DFT-r2SCAN gives the (111) surface plane of cubic BiNiLi (F-43m) (remark: on the Li side of (111), next to Li and Ni) an adsorption energy ΔE_ads of H2 dissociated into neighboring fragments, calculated with r2SCAN of -0.72 eV.